Simulation summary

GaAlSb2 (R3m), +1.2% biaxial strain in the (0001) plane by PBEsol on HSE06 bands+SOC → mean mobility of electrons over crystal directions at room temperature 11850 cm2/V·s, mean μ_e in the strained plane at room temperature 12640 cm2/V·s, cross-plane electron mobility (normal to the strained plane, 300 K) 10270 cm2/V·s, μ_h (300 K, directional average) 852.0 cm2/V·s, mean in-plane hole mobility at room temperature (plane of strain) 422.9 cm2/V·s, hole mobility μ_⊥ at room temperature (perpendicular to the strain plane) 1710 cm2/V·s [observed: Al0.5Ga0.5Sb (alloy, F-43m): electron mobility = 119 cm²/(V s) (film, 4.1e+17 carriers per cm³, 300 K, Hall mobility, n-type, Te-doped, in the dark)]